{"compound": "Sr2ZnAs2", "space_group": "P3m1", "method": "DFT (PBEsol)", "conventional cell volume (5 atoms) [Å³]": 143.4}
{"compound": "AlNi3Zn2", "space_group": "No. 65", "method": "PET-OMat-S (machine-learned potential)", "unit cell volume (12 atoms) [Å³]": 144.1}
{"compound": "ordered Ga0.75Al0.25P0.25As0.75", "space_group": "No. 8", "method": "WC", "volume of the unit cell (16 atoms) [Å³]": 361.3, "volume per atom [Å³]": 22.58}
{"compound": "Y2AgGe", "space_group": "Amm2", "method": "MS-PBEl", "unit cell volume (8 atoms) [Å³]": 194.4}
{"compound": "CsCl-type LiPd", "space_group": "No. 221", "method": "DFT (PBE)", "unit cell volume [Å³]": 27.04, "number of formula units Z": 1, "volume per atom [Å³]": 13.52}
{"compound": "Li3NaO4Si", "space_group": "No. 87", "method": "r2SCAN meta-GGA", "unit cell volume [Å³]": 717.8, "number of formula units Z": 8}
{"compound": "LiAgGa2Se4", "space_group": "I-4", "method": "r2SCAN+rVV10", "cell volume [Å³]": 379.5, "number of atoms in the cell": 16}
{"compound": "Na2NiO4Zn", "space_group": "No. 10", "method": "r2SCAN meta-GGA", "unit cell volume (8 atoms) [Å³]": 80.32, "volume per atom [Å³]": 10.04}
{"compound": "Pb7SnS8", "space_group": "Fm-3m", "method": "HSE06 hybrid DFT", "unit cell volume (Z = 4) [Å³]": 1684, "volume per atom [Å³]": 26.31}
{"compound": "Al4FeNi3", "space_group": "No. 123", "method": "r2SCAN meta-GGA", "volume of the conventional unit cell [Å³]": 93.31, "number of formula units Z": 1, "volume per atom [Å³]": 11.66}
{"compound": "Nb2O6PbSr", "space_group": "No. 123", "method": "PET-OMAD-S (machine-learned potential)", "volume of the unit cell [Å³]": 131.1, "number of formula units Z": 1}
{"compound": "ordered InSb0.5As0.5", "space_group": "No. 115", "method": "DFT (PBEsol)", "unit cell volume [Å³]": 125.5, "number of atoms in the cell": 4}
{"compound": "GeSi2O6", "space_group": "C2", "method": "MACE-MPA-0 (machine-learned potential)", "conventional cell volume [Å³]": 244.8, "number of atoms in the cell": 18}
{"compound": "GaIn3S2Se4", "space_group": "No. 1", "method": "r2SCAN meta-GGA", "unit cell volume [Å³]": 278.2, "number of formula units Z": 1, "volume per atom [Å³]": 27.82}
{"compound": "4H-Ag", "space_group": "P63/mmc", "method": "DFT (PBE)", "unit cell volume (4 atoms) [Å³]": 71.61}
{"compound": "NiSi2Ti", "space_group": "No. 129", "method": "r2SCAN-L", "unit cell volume [Å³]": 106.8, "number of formula units Z": 2, "volume per atom [Å³]": 13.35}